Crystal  Space group  Functional  g(EF) [per eV per atom]
Ag1 Au1 Ta1  P4/nmm  r²SCAN  0.35
Ir3 Ni1 Zn4  I4/mmm  r²SCAN  0.47
B2 Fe1 Ni1 O6  R3̄  r2SCAN+U  0.17
In2 La2 Pd1 Rh3  P3m1  r²SCAN  0.55